| Compound | Theory | Remark | Schottky barrier Φ_n [eV] | Schottky barrier Φ_p [eV] |
|---|---|---|---|---|
| ScRe2/AlN(10-10) contact | r²SCAN with HSE06 band edges | this method failed its lab check | 2.66 | 2.95 |